{"formula": "WMoS4", "sg": "#59", "xc": "HSE06+D3", "volume of the conventional unit cell [Å³]": 200.5, "number of formula units Z": 2, "volume per atom [Å³]": 16.71}
{"formula": "TiRuAgCu", "sg": "#119", "xc": "DFT (PBEsol)", "cell volume (8 atoms) [Å³]": 111.6, "volume per atom [Å³]": 13.95}
{"formula": "SrMgCu2Si2", "sg": "#164", "xc": "DFT (PBEsol)", "unit cell volume (6 atoms) [Å³]": 107.1}
{"formula": "ordered Mg0.75Hg0.25Te0.25Se0.75", "sg": "#160", "xc": "HSE06 hybrid DFT", "cell volume V (hexagonal axes, 24 atoms) [Å³]": 688.0}